Computed values

CaCo2SbN (Cmcm) by r2SCAN => energy above the convex hull 36 meV atom⁻¹, E_coh per atom 4.20 eV atom⁻¹, DOS at the Fermi level 0.23 per eV per atom, bare electronic specific heat coefficient γ 2.75 mJ/(mol K²), ρ 6.26 g cm⁻³, DFT+SOC formation energy -0.427 eV atom⁻¹
SrRh2Sn2 (P4/nmm) by r2SCAN => energy above the convex hull 0.0 meV atom⁻¹, E_coh per atom 4.52 eV atom⁻¹, DOS at the Fermi level 0.49 per eV per atom, bare electronic specific heat coefficient γ 5.75 mJ/(mol K²), ρ 7.95 g cm⁻³, DFT+SOC formation energy -0.676 eV atom⁻¹
La2(CN2)NCl (Cmmm) by r2SCAN => vibrational contribution to the entropy at 50 K 16.1 J/(mol K), vibrational contribution to the entropy at 100 K 53.2 J/(mol K), vibrational contribution to the entropy at 200 K 120.4 J/(mol K), vibrational contribution to the entropy at 298 K 170.8 J/(mol K), vibrational contribution to the entropy at 600 K 273.0 J/(mol K), vibrational contribution to the entropy at 1000 K 355.6 J/(mol K)
GeTeSe (C2/m) by r2SCAN+rVV10 => vibrational contribution to the entropy at 50 K 25.8 J/(mol K), vibrational contribution to the entropy at 100 K 56.7 J/(mol K), vibrational contribution to the entropy at 200 K 99.9 J/(mol K), vibrational contribution to the entropy at 298 K 127.8 J/(mol K), vibrational contribution to the entropy at 600 K 178.8 J/(mol K), vibrational contribution to the entropy at 1000 K 216.9 J/(mol K)
RhAuIn4 (P4/mmm) by PBEsol+DMFT => Sommerfeld constant 6.708 mJ/(mol K²)
Hf2Ni9Ge (P4/mmm), double counting: fixed, bands: pbesol, kelvin: 600 by PBEsol+DMFT at 600 K with a fixed double counting => minimum of the magnetic-ion character at the VBM and at the CBM (DMFT, 0 if gapless or if the gap is set by a wide band) 0.00 %, electronic heat capacity coefficient by DMFT 5 mJ/(mol K²)
SrRh2B2 (I4/mmm) by r2SCAN => energy above the convex hull 32 meV atom⁻¹, E_coh per atom 5.63 eV atom⁻¹, DOS at the Fermi level 0.13 per eV per atom, bare electronic specific heat coefficient γ 1.50 mJ/(mol K²), ρ 6.53 g cm⁻³
Fe63Pt15Si12B10 glass by r2SCAN (remark: a learned potential made the glass) => vibrational contribution to the entropy at room temperature 3.45 k_B per atom, zero-point vibrational energy (ZPVE) 42.1 meV atom⁻¹
Cu16Zn8Sn7CS32 (Cm) by r2SCAN, harmonic => ratio of the frequencies just above and just below the lowest phonon gap in r2SCAN (1 for a gapless spectrum) 1.25, zero-point energy E_ZP from r2SCAN phonons 38.2 meV atom⁻¹, DFT (r2SCAN) vibrational entropy at T = 298 K 1984 J/(mol K)
cubic ZnIn2S4 by r2SCAN => vibrational contribution to the entropy at 50 K 23.8 J/(mol K), vibrational contribution to the entropy at 100 K 70.7 J/(mol K), vibrational contribution to the entropy at 200 K 156.1 J/(mol K), vibrational contribution to the entropy at 298 K 217.7 J/(mol K), vibrational contribution to the entropy at 600 K 333.9 J/(mol K), vibrational contribution to the entropy at 1000 K 422.1 J/(mol K)
ScMn2Ge2 (I4/mmm) by r2SCAN => energy above the convex hull 40 meV atom⁻¹, E_coh per atom 4.09 eV atom⁻¹, DOS at the Fermi level 0.68 per eV per atom, bare electronic specific heat coefficient γ 7.95 mJ/(mol K²), ρ 6.00 g cm⁻³
SmScHgTl (F-43m) by r2SCAN => energy above the convex hull 38 meV atom⁻¹, DOS at the Fermi level 0.55 per eV per atom, bare electronic specific heat coefficient γ 5.20 mJ/(mol K²), ρ 9.98 g cm⁻³, net magnetic moment excluding 4f moments 0.90 μB per formula unit, DFT+SOC formation energy -0.507 eV atom⁻¹
YTaN2 (P63/mmc) by r2SCAN => energy above the convex hull 24 meV atom⁻¹, E_coh per atom 7.05 eV atom⁻¹, DOS at the Fermi level 0.02 per eV per atom, bare electronic specific heat coefficient γ 0.20 mJ/(mol K²), ρ 10.26 g cm⁻³, DFT+SOC formation energy -1.628 eV atom⁻¹
NiAu3In (I4mm), under 10 GPa pressure by PBEsol+DMFT => Sommerfeld constant 8.165 mJ/(mol K²)
Sc2Pd8Au (C2/m) by r2SCAN => energy above the convex hull 87 meV atom⁻¹, E_coh per atom 4.61 eV atom⁻¹, DOS at the Fermi level 0.36 per eV per atom, bare electronic specific heat coefficient γ 9.2 mJ/(mol K²), ρ 10.79 g cm⁻³, DFT+SOC formation energy -0.582 eV atom⁻¹
HfGeO4 (I41/amd) by r2SCAN => constant-volume heat capacity at 50 K 13.8 J/(mol K), constant-volume heat capacity at 100 K 45.0 J/(mol K), constant-volume heat capacity at 200 K 86.4 J/(mol K), constant-volume heat capacity at 298 K 108.6 J/(mol K), constant-volume heat capacity at 600 K 135.6 J/(mol K), constant-volume heat capacity at 1000 K 144.0 J/(mol K)
Ba2AgAu6 (C2) by PET-MAD, harmonic, on a structure that the potential relaxed and DFT didn't => ω_upper/ω_lower of the lowest phonon gap (MLIP, 1 if none) 1, zero-point energy from a machine-learned potential 14.1 meV atom⁻¹, MLIP vibrational entropy S_vib at 298 K 478.8 J/(mol K)
Tl2PaWO6 (Fm-3m) by r2SCAN => energy above the convex hull 104 meV atom⁻¹, E_coh per atom 5.90 eV atom⁻¹, DOS at the Fermi level 0.39 per eV per atom, bare electronic specific heat coefficient γ 9.2 mJ/(mol K²), ρ 10.4 g cm⁻³, DFT+SOC formation energy -2.314 eV atom⁻¹
ZrTiNbSb (I4/mmm) by PBEsol+DMFT => Sommerfeld constant 7.188 mJ/(mol K²)
Ni3Al2Bi (P-6m2) by PBEsol+DMFT => Sommerfeld constant 5.700 mJ/(mol K²)
Sr4RhGa3 (Pmm2) by r2SCAN => energy above the convex hull 43 meV atom⁻¹, E_coh per atom 3.12 eV atom⁻¹, DOS at the Fermi level 0.62 per eV per atom, bare electronic specific heat coefficient γ 11.68 mJ/(mol K²), ρ 4.61 g cm⁻³
Ni2IrTe6 (C2/m) by r2SCAN+rVV10 => energy above the convex hull 3 meV atom⁻¹, E_coh per atom 3.88 eV atom⁻¹, DOS at the Fermi level 0.32 per eV per atom, bare electronic specific heat coefficient γ 6.84 mJ/(mol K²), ρ 8.50 g cm⁻³, DFT+SOC formation energy -0.269 eV atom⁻¹
Mg2IrAg (P4/mmm) by r2SCAN => energy above the convex hull 13 meV atom⁻¹, E_coh per atom 3.65 eV atom⁻¹, DOS at the Fermi level 0.29 per eV per atom, bare electronic specific heat coefficient γ 2.72 mJ/(mol K²), ρ 9.07 g cm⁻³, DFT+SOC formation energy -0.281 eV atom⁻¹
Pd3Ag2Sb2 (R-3m) by r2SCAN => energy above the convex hull 56 meV atom⁻¹, E_coh per atom 3.56 eV atom⁻¹, DOS at the Fermi level 0.21 per eV per atom, bare electronic specific heat coefficient γ 3.43 mJ/(mol K²), ρ 10.12 g cm⁻³, DFT+SOC formation energy -0.250 eV atom⁻¹
Sr4H3F5 (P-43m) by PBEsol => average high-frequency dielectric constant 2.690, average linear thermal expansion coefficient at room temperature 17.00 ppm/°C, average Grüneisen parameter at room temperature 1.524, heat capacity at constant pressure (300 K) 234.5 J/(mol K), standard entropy at 298.15 K 278.6 J/(mol K), n_avg (long-wavelength limit, mean over directions) 1.640
YTi2Al6 (P6/mmm) by PBEsol+DMFT => Sommerfeld constant 13.347 mJ/(mol K²)
Sr2Cu2HfS5 (C2/m) by r2SCAN => vibrational contribution to the entropy at 50 K 42 J/(mol K), vibrational contribution to the entropy at 100 K 120 J/(mol K), vibrational contribution to the entropy at 200 K 248 J/(mol K), vibrational contribution to the entropy at 298 K 337 J/(mol K), vibrational contribution to the entropy at 600 K 505 J/(mol K), vibrational contribution to the entropy at 1000 K 631 J/(mol K)
Hf3O3N2 (Cmcm) by r2SCAN => vibrational contribution to the entropy at 50 K 11.2 J/(mol K), vibrational contribution to the entropy at 100 K 41.6 J/(mol K), vibrational contribution to the entropy at 200 K 104.8 J/(mol K), vibrational contribution to the entropy at 298 K 159.2 J/(mol K), vibrational contribution to the entropy at 600 K 277.6 J/(mol K), vibrational contribution to the entropy at 1000 K 373.6 J/(mol K)
Pb3(AsO4)2 (P21/c) by r2SCAN => vibrational contribution to the entropy at 50 K 62 J/(mol K), vibrational contribution to the entropy at 100 K 146 J/(mol K), vibrational contribution to the entropy at 200 K 274 J/(mol K), vibrational contribution to the entropy at 298 K 369 J/(mol K), vibrational contribution to the entropy at 600 K 566 J/(mol K), vibrational contribution to the entropy at 1000 K 724 J/(mol K)
TiCuSn (P63mc) by r2SCAN => energy above the convex hull 8 meV atom⁻¹, E_coh per atom 4.18 eV atom⁻¹, DOS at the Fermi level 0.39 per eV per atom, bare electronic specific heat coefficient γ 2.76 mJ/(mol K²), ρ 7.59 g cm⁻³, DFT+SOC formation energy -0.236 eV atom⁻¹
TaNbPd (P4/nmm) by PBEsol+DMFT => Sommerfeld constant 5.481 mJ/(mol K²)
Ta2FeNi (Amm2) by r2SCAN => energy above the convex hull 124 meV atom⁻¹, E_coh per atom 6.38 eV atom⁻¹, DOS at the Fermi level 0.33 per eV per atom, bare electronic specific heat coefficient γ 3.12 mJ/(mol K²), ρ 13.92 g cm⁻³, DFT+SOC formation energy -0.083 eV atom⁻¹